Simulation summary

Q: What does r2SCAN+rVV10 give for TaZrN (#129)?
A: The volume per atom is 14.4 Å3/atom.